{"compound": "Na₂PdF₅ (sodium palladium fluoride)", "space_group": "C2/m", "system": "start: r²SCAN", "method": "DFT (r²SCAN)", "band gap of the r2SCAN run from which G0W0 starts [eV]": 1.20}
{"compound": "ZnGe(NH₃)₂S₃", "space_group": "R3", "system": "start: r²SCAN", "method": "derived from DFT (r²SCAN)", "band gap of the r2SCAN run from which G0W0 starts [eV]": 2.84}
{"compound": "rhombohedral copper(I) ferrite", "method": "DFT (r²SCAN)", "band gap of the r2SCAN run from which G0W0 starts [eV]": 0.50}